Simulation summary

crystal, symmetry, theory, result
β-germanium nitride, P63/m, r2SCAN meta-GGA, band gap's slope at 300 K (by vibrations at a fixed lattice) -0.59 meV/K; band gap's zero point shift (by vibrations at a fixed lattice) -358 meV; band gap's shift at 300 K (by vibrations at a fixed lattice) -456 meV
perovskite YGaO3, Pnma, r2SCAN meta-GGA, band gap's slope at 300 K (by vibrations at a fixed lattice) -0.74 meV/K; band gap's zero point shift (by vibrations at a fixed lattice) -489 meV; band gap's shift at 300 K (by vibrations at a fixed lattice) -602 meV
Ag2ZnSnS4, I-42m, r2SCAN meta-GGA, band gap's slope at 300 K (by thermal expansion) 0.00 meV/K; band gap's zero point shift (by thermal expansion) -7 meV; band gap's shift at 300 K (by thermal expansion) -4 meV
silica, I-42d, r2SCAN meta-GGA, band gap's slope at 300 K (by vibrations at a fixed lattice) -1.05 meV/K; band gap's zero point shift (by vibrations at a fixed lattice) -746 meV; band gap's shift at 300 K (by vibrations at a fixed lattice) -940 meV